According to DFT-r2SCAN, MgIr3P2 [No. 12] has a theoretical Eg^SOC of 0.00 eV.
At the DFT-r2SCAN level, Cu2Ag2Au5 [C2/m] shows a theoretical Eg^SOC of 0.00 eV.